[GGA-PBE] Li2TaNbO6 in Cm, No. 8: unit cell volume = 252.7 Å³, number of atoms in the cell = 20
[rigid-ion Morse (force field)] MgZnO2 in R-3m: volume of the unit cell (hexagonal axes) = 222.9 Å³, number of atoms in the cell = 24, volume per atom = 9.286 Å³
[r2SCAN+U] Cs2ZnFeO4 in I-4: volume of the conventional unit cell = 287.5 Å³, number of atoms in the cell = 16
[r2SCAN+rVV10] Cd2PCl2 in P2_1/c, No. 14: volume of the conventional unit cell (20 atoms) = 471.0 Å³, volume per atom = 23.55 Å³
[r2SCAN+rVV10] Ti2WIn in P4/mmm, No. 123: unit cell volume (4 atoms) = 68.93 Å³, volume per atom = 17.23 Å³
[GGA-PBEsol] CdZnO2 in P3m1, No. 156: unit cell volume = 167.3 Å³, number of formula units Z = 3
[MACE-MPA-0 (machine-learned potential)] ZrMn2V in P4/mmm, No. 123: cell volume V (Z = 1) = 55.59 Å³
[GGA-PBEsol] BaZnF2Cl2 in R-3m, No. 166: unit cell volume (hexagonal axes, 18 atoms) = 414.8 Å³
[r²SCAN] YHf2CuGa2 in Cmcm, No. 63: volume of the conventional unit cell (Z = 4) = 470.9 Å³, volume per atom = 19.62 Å³
[r²SCAN] InGa3Sb4 in P3m1: unit cell volume = 243.6 Å³, number of formula units Z = 1
[r²SCAN] Na2GeRuO6 in P1, No. 1: unit cell volume (Z = 1) = 118.1 Å³
[r²SCAN] Ra3CaPb2O6 in P-3m1, No. 164: volume of the conventional unit cell (12 atoms) = 247.6 Å³
[PET-OMat-S (machine-learned potential)] fcc copper: unit-cell volume = 47.13 Å³, number of atoms in the cell = 4
[r2SCAN+rVV10] Y6ZrN6F2 in R-3m: cell volume V (hexagonal axes) = 626.4 Å³, number of formula units Z = 3
[r2SCAN+D3(BJ)] VMo6 in R-3m: unit-cell volume (hexagonal axes, 21 atoms) = 316.5 Å³, volume per atom = 15.07 Å³
[GGA-PBEsol] Zn2Hg2SSeTe2 in Pmm2, No. 25: unit cell volume = 218.6 Å³, number of atoms in the cell = 8
[r2SCAN+U] AgMn6As7O24 in P2_1/m, No. 11: unit cell volume (Z = 2) = 984.2 Å³
[GGA-PBEsol] ScNbAs2 in P-6m2, No. 187: unit cell volume (8 atoms) = 148.3 Å³
[r2SCAN+rVV10] B2 cobalt monoaluminide: unit cell volume (Z = 1) = 22.60 Å³
[PET-OMat-S (machine-learned potential)] SrIBr in Pnma: unit cell volume (Z = 4) = 414.0 Å³, volume per atom = 34.50 Å³
[r²SCAN] PtCu in P4/nmm, No. 129: cell volume = 53.61 Å³, number of atoms in the cell = 4, volume per atom = 13.40 Å³
[r²SCAN] MgNiAl4 in Cmcm, No. 63: unit cell volume = 389.5 Å³, number of atoms in the cell = 24
[GGA-PBEsol] Mg4CuAu2Ge in C2/m, No. 12: volume of the unit cell = 544.9 Å³, number of atoms in the cell = 32
[WC] SnPtO4 in P2/m, No. 10: cell volume V (6 atoms) = 69.36 Å³